Q: What does r2SCAN+rVV10 with HSE06 band edges give for magnesium replacing indium in In2 Li2 Se6 Si1 (Cc, #9) (Wyck. 4a, frac. coords. 0.02 0.4 0.31)?
A: The no. of unpaired e⁻ (charge +1) is 0.00, the no. of unpaired e⁻ (charge 0) is 1 and the no. of unpaired e⁻ (charge -1) is 0.00.

Task: estimate the r2SCAN result for Ru3 Sb2 Ti2 (R3m, #160).
Answer: modulus of elasticity in shear 92.8 GPa, Young's modulus E 240 GPa, Poisson's ratio ν 0.29, ρ_calc 9.08 g/cm³, bulk modulus of elasticity 193 GPa and Ranganathan–Ostoja-Starzewski anisotropy index 0.03

Q: What does r2SCAN with HSE06 band edges give for V on Zn's site in Zn2SeS (P-4m2)?
A: The (+1/0) defect level above the top of the valence band is 1.55 eV and the donor ionization energy (+1/0) is 1.21 eV.

Task: estimate the PBEsol result for Ca1 F6 K2 Mg1 (Fm3̄m, #225).
Answer: isotropic shear modulus μ (Hill approximation) 32.14 GPa, E_VRH 82.17 GPa, elastic stiffness coefficient c11 128.7 GPa, elastic stiffness coefficient c12 28.22 GPa and elastic stiffness coefficient c44 23.64 GPa

Task: estimate the r2SCAN result for ScPt2Zn (Pmmn).
Answer: principal EFG component Vzz at the Sc site 1.37 ×10²¹ V/m², η of the EFG at Sc 0.06, absolute value of the nuclear quadrupole coupling constant of scandium 7.26 MHz, highest nuclear quadrupole resonance frequency of scandium 1.56 MHz, principal EFG component Vzz at the Zn site 2.52 ×10²¹ V/m² and η of the EFG at Zn 0.44

Task: estimate the r2SCAN+rVV10 result for Be1 Ir1 Sb1 Te2 (Pca2₁, #29).
Answer: total magnetic moment per atom 0.0 Bohr magnetons per atom

Q: What does r2SCAN+D3(BJ) give for O4 Pt1 Zn2 (Cmmm, #65)?
A: The volume per atom is 11 Å³ per atom.

Task: estimate the r2SCAN result for the (001) surface plane of In1 Mg1 Sc3 (Cmcm, #63) (film 9.3 angstroms in thickness).
Answer: surface energy 1.2 J/m^2

Q: What does r2SCAN give for CsYS2O8 (P-3m1)?
A: The electron band mass is 0.88 m₀.

Q: What does r2SCAN give for Al4 Ti2 Y1 (I4/mmm, #139)?
A: The total magnetic moment per atom is 0.0 Bohr magnetons per atom.

Task: estimate the r2SCAN+rVV10 with HSE06 band edges result for a BaSe₃(001)/Y₂Ti₂O₇(100) heterostructure.
Answer: valence-band edge of the film above that of the substrate 2.20 eV and conduction-band edge of the film above that of the substrate -0.45 eV

Task: estimate the r2SCAN result for chalcopyrite CdSnP2 (I-42d).
Answer: static dielectric constant ε0 14
As measured, it has a static permittivity of 11.8 (chalcopyrite).

Task: estimate the r2SCAN result for VCu2Au8 (C2/m).
Answer: ΔHf 0.0 eV atom⁻¹

Task: estimate the r2SCAN result for Hf1 K2 N4 U1 (P2/m, #10).
Answer: hole mass 2° off the a-axis 0.77 m₀, effective mass of holes in the b direction 0.92 m₀ and m* of holes at 2° from the normal to (001) 3.9 m₀

Task: estimate the r2SCAN-L result for neutral antisite sulfur on the zirconium sublattice (site 2 of 2) in S2 Zr1 (C2/m, #12) (S-rich environment, 36 atoms per supercell) (remark: doubtful: it includes the strain energy of another functional's geometry).
Answer: defect formation energy 1.7 eV

Q: What does HSE06 give for Br5 In2 K3 (I4/mmm, #139) (+1.12% shear, axes [110] and [001]) (remark: without LO-TO splitting)?
A: The highest phonon wavenumber at q = 0 (without LO–TO splitting) is 133 cm^-1.

Task: estimate the r2SCAN result for Ag1 O3 Ta1 (R3c, #161) (remark: signs depend on the cell's orientation).
Answer: piezoelectric tensor component e15 5.28 C/m², piezoelectric tensor component e22 4.85 C/m², piezoelectric tensor component e31 6.61 C/m² and piezoelectric tensor component e33 7.78 C/m²

Q: What does r2SCAN give for Ag6In2Al (C2/c)?
A: The maximum ρλ over the transport axes is 15.5 ×10⁻¹⁶ Ω m².

Q: What does r2SCAN give for Au2 Ba3 In7 (R3̄m, #166)?
A: The shortest Au–In distance is 2.85 Å, the shortest In–In bond length is 3.10 Å, the shortest Ba–Au distance is 3.68 Å and the shortest Ba–In distance is 3.72 Å.

Task: estimate the PET-OMat-S+D3(BJ) (machine-learned potential) result for I6 Pt1 Se2 (P1̄, #2).
Answer: lowest optical phonon frequency at Γ (imaginary shown as negative) 32.42 cm^-1

Task: estimate the r2SCAN result for In3 Mg4 Pt2 (C2/m, #12).
Answer: interband contribution to ε2 at 0.5 eV 76, interband contribution to ε2 at 0.75 eV 62, interband contribution to ε2 at 1 eV 41, interband contribution to ε2 at 1.25 eV 34, interband contribution to ε2 at 1.5 eV 30 and interband contribution to ε2 at 2 eV 19

Q: What does r2SCAN+U give for Co2 H2 Ni13 O32 Zn15 (Cm, #8)?
A: The ΔHf is -1.4 eV atom⁻¹.

Q: What does r2SCAN give for sulfur replacing tellurium (site 5 of 6) in a sheet of Bi2 Ga1 Sb1 Te6 (on 1 of 12 sublattice sites)?
A: The a is 4.192 Å, the lattice parameter b is 7.481 Å, the out-of-plane distance between the outermost atoms is 7.831 Å, the mean distance between the dopant and its 3 nearest neighbours is 2.765 Å and the relative variation of the area per atom is -1.108 %.

Q: What does HSE06 give for BaMnS2 (Pnma)?
A: The ε∞ is 5.07, the index of refraction is 2.25, the birefringence magnitude is 0.034, the normal-incidence reflectivity from ε∞ is 0.148 and the electronic polarizability is 13.7 Å³ per formula unit.